Computed values

| compound | symmetry | method | result |
|---|---|---|---|
| cubic BaTiO3 | Pm-3m | PBEsol | unit cell volume 63.34 Å³; number of formula units Z 1; volume per atom 12.67 Å³ |
| ordered Cd0.25Zn0.75Se | I-42m, No. 121 | r2SCAN+rVV10 | unit cell volume 380.6 Å³; number of atoms in the cell 16 |